{"compound": "Ba7Pd2In2", "space_group": "Cmmm", "method": "r²SCAN", "avg. Bader vol. (Ba) [Å³]": 36.8, "avg. Bader vol. (Pd) [Å³]": 44.3, "avg. Bader vol. (In) [Å³]": 60.0}
{"compound": "MgCrF6", "space_group": "P312", "method": "r²SCAN+U", "avg. Bader vol. (Mg) [Å³]": 4.6, "avg. Bader vol. (Cr) [Å³]": 6.3, "avg. Bader vol. (F) [Å³]": 13.1}
{"compound": "Cs2TlCuBr5", "space_group": "Cmc21", "method": "r²SCAN+U+rVV10", "avg. Bader vol. (Cs) [Å³]": 37.7, "avg. Bader vol. (Tl) [Å³]": 26.6, "avg. Bader vol. (Cu) [Å³]": 16.4, "avg. Bader vol. (Br) [Å³]": 40.2}
{"compound": "Mn2AsPO7", "space_group": "Cm", "method": "r²SCAN+U", "avg. Bader vol. (Mn) [Å³]": 10.7, "avg. Bader vol. (As) [Å³]": 7.2, "avg. Bader vol. (P) [Å³]": 2.8, "avg. Bader vol. (O) [Å³]": 14.5}
{"compound": "KLi2Cu2As2", "space_group": "R-3m", "method": "r²SCAN", "avg. Bader vol. (K) [Å³]": 21.8, "avg. Bader vol. (Li) [Å³]": 3.6, "avg. Bader vol. (Cu) [Å³]": 19.2, "avg. Bader vol. (As) [Å³]": 32.4}
{"compound": "La2CuZn3", "space_group": "Fmmm", "method": "r²SCAN", "avg. Bader vol. (La) [Å³]": 23.4, "avg. Bader vol. (Cu) [Å³]": 21.1, "avg. Bader vol. (Zn) [Å³]": 21.6}
{"compound": "ScMg4Ga5", "space_group": "P4/mmm", "method": "r²SCAN", "avg. Bader vol. (Sc) [Å³]": 12.6, "avg. Bader vol. (Mg) [Å³]": 6.5, "avg. Bader vol. (Ga) [Å³]": 29.4}
{"compound": "Rb2UOS3", "space_group": "Immm", "method": "r²SCAN+rVV10", "avg. Bader vol. (Rb) [Å³]": 27.4, "avg. Bader vol. (U) [Å³]": 16.5, "avg. Bader vol. (O) [Å³]": 15.1, "avg. Bader vol. (S) [Å³]": 33.4}
{"compound": "Ca3Bi2O", "space_group": "Cmcm", "method": "r²SCAN+rVV10", "avg. Bader vol. (Ca) [Å³]": 14.8, "avg. Bader vol. (Bi) [Å³]": 47.9, "avg. Bader vol. (O) [Å³]": 17.9}
{"compound": "FePd2Pt", "space_group": "P4/mmm", "method": "r²SCAN", "avg. Bader vol. (Fe) [Å³]": 10.3, "avg. Bader vol. (Pd) [Å³]": 14.9, "avg. Bader vol. (Pt) [Å³]": 17.7}
{"compound": "Mg6RuO8", "space_group": "Fm-3m", "method": "r²SCAN", "avg. Bader vol. (Mg) [Å³]": 4.6, "avg. Bader vol. (Ru) [Å³]": 10.3, "avg. Bader vol. (O) [Å³]": 14.1}
{"compound": "Hf2Ti3Cu2", "space_group": "R3m", "method": "r²SCAN", "avg. Bader vol. (Hf) [Å³]": 17.6, "avg. Bader vol. (Ti) [Å³]": 14.9, "avg. Bader vol. (Cu) [Å³]": 19.3}
{"compound": "Na3Sr3Bi2P", "space_group": "P-62m", "method": "r²SCAN+rVV10", "avg. Bader vol. (Na) [Å³]": 10.6, "avg. Bader vol. (Sr) [Å³]": 22.9, "avg. Bader vol. (Bi) [Å³]": 60.8, "avg. Bader vol. (P) [Å³]": 52.2}
{"compound": "Sr2Ca3Au2", "space_group": "C2/m", "method": "r²SCAN", "avg. Bader vol. (Sr) [Å³]": 27.6, "avg. Bader vol. (Ca) [Å³]": 26.0, "avg. Bader vol. (Au) [Å³]": 54.9}
{"compound": "NbCrB", "space_group": "Pnma", "method": "r²SCAN", "avg. Bader vol. (Nb) [Å³]": 12.8, "avg. Bader vol. (Cr) [Å³]": 10.5, "avg. Bader vol. (B) [Å³]": 11.0}
{"compound": "Ba3SrTa2O9", "space_group": "P63/mmc", "method": "r²SCAN", "avg. Bader vol. (Ba) [Å³]": 25.0, "avg. Bader vol. (Sr) [Å³]": 16.3, "avg. Bader vol. (Ta) [Å³]": 9.2, "avg. Bader vol. (O) [Å³]": 15.5}
{"compound": "Ti2VAlC", "space_group": "P4/mmm", "method": "r²SCAN", "avg. Bader vol. (Ti) [Å³]": 10.8, "avg. Bader vol. (V) [Å³]": 12.6, "avg. Bader vol. (Al) [Å³]": 22.1, "avg. Bader vol. (C) [Å³]": 13.2}
{"compound": "Ba2LaRuO6", "space_group": "C2/m", "method": "r²SCAN", "avg. Bader vol. (Ba) [Å³]": 23.5, "avg. Bader vol. (La) [Å³]": 17.3, "avg. Bader vol. (Ru) [Å³]": 9.7, "avg. Bader vol. (O) [Å³]": 13.8}
{"compound": "Ac(CN2)Br", "space_group": "P21/m", "method": "r²SCAN", "avg. Bader vol. (Ac) [Å³]": 22.6, "avg. Bader vol. (C) [Å³]": 6.0, "avg. Bader vol. (N) [Å³]": 16.3, "avg. Bader vol. (Br) [Å³]": 30.9}
{"compound": "C4H5FO2", "space_group": "P21/c", "method": "r²SCAN+rVV10", "avg. Bader vol. (C) [Å³]": 8.9, "avg. Bader vol. (H) [Å³]": 5.2, "avg. Bader vol. (O) [Å³]": 16.4, "avg. Bader vol. (F) [Å³]": 15.1}
{"compound": "Cu6ScO8", "space_group": "Fm-3m", "method": "r²SCAN", "avg. Bader vol. (Cu) [Å³]": 13.9, "avg. Bader vol. (Sc) [Å³]": 8.2, "avg. Bader vol. (O) [Å³]": 11.6}
{"compound": "Tl2UI2Br4", "space_group": "C2/m", "method": "r²SCAN+U", "avg. Bader vol. (Tl) [Å³]": 35.5, "avg. Bader vol. (U) [Å³]": 20.5, "avg. Bader vol. (I) [Å³]": 50.0, "avg. Bader vol. (Br) [Å³]": 39.9}
{"compound": "PbYInBr6", "space_group": "P-31c", "method": "r²SCAN+rVV10", "avg. Bader vol. (Pb) [Å³]": 25.4, "avg. Bader vol. (Y) [Å³]": 14.8, "avg. Bader vol. (In) [Å³]": 31.7, "avg. Bader vol. (Br) [Å³]": 41.6}
{"compound": "BaAgAl6", "space_group": "P4/mmm", "method": "r²SCAN", "avg. Bader vol. (Ba) [Å³]": 26.2, "avg. Bader vol. (Ag) [Å³]": 30.3, "avg. Bader vol. (Al) [Å³]": 19.3}
{"compound": "Y2Au3ZnAl4", "space_group": "P-4m2", "method": "r²SCAN", "avg. Bader vol. (Y) [Å³]": 16.5, "avg. Bader vol. (Au) [Å³]": 34.0, "avg. Bader vol. (Zn) [Å³]": 19.9, "avg. Bader vol. (Al) [Å³]": 9.2}
{"compound": "HfFe2Pd9", "space_group": "P4/mmm", "method": "r²SCAN", "avg. Bader vol. (Hf) [Å³]": 12.2, "avg. Bader vol. (Fe) [Å³]": 11.0, "avg. Bader vol. (Pd) [Å³]": 16.1}
{"compound": "Sc3Co2Ge3", "space_group": "Cmcm", "method": "r²SCAN", "avg. Bader vol. (Sc) [Å³]": 11.5, "avg. Bader vol. (Co) [Å³]": 16.0, "avg. Bader vol. (Ge) [Å³]": 21.8}
{"compound": "CaLaPd", "space_group": "P21/c", "method": "r²SCAN", "avg. Bader vol. (Ca) [Å³]": 19.7, "avg. Bader vol. (La) [Å³]": 38.3, "avg. Bader vol. (Pd) [Å³]": 35.6}
{"compound": "Mg2Hf2Ir3", "space_group": "R-3m", "method": "r²SCAN", "avg. Bader vol. (Mg) [Å³]": 6.5, "avg. Bader vol. (Hf) [Å³]": 13.4, "avg. Bader vol. (Ir) [Å³]": 29.3}
{"compound": "KNa2Ag3P2", "space_group": "R-3m", "method": "r²SCAN", "avg. Bader vol. (K) [Å³]": 22.1, "avg. Bader vol. (Na) [Å³]": 10.6, "avg. Bader vol. (Ag) [Å³]": 24.5, "avg. Bader vol. (P) [Å³]": 34.1}
{"compound": "SrPd5Te2", "space_group": "Immm", "method": "r²SCAN", "avg. Bader vol. (Sr) [Å³]": 19.3, "avg. Bader vol. (Pd) [Å³]": 19.6, "avg. Bader vol. (Te) [Å³]": 23.6}
{"compound": "InTeI", "space_group": "P21/c", "method": "r²SCAN+rVV10", "avg. Bader vol. (In) [Å³]": 23.0, "avg. Bader vol. (Te) [Å³]": 42.5, "avg. Bader vol. (I) [Å³]": 51.4}